Computed values

monoclinic NaHfF₅ (sodium hafnium fluoride) (space group C2/c) by r2SCAN => static permittivity 9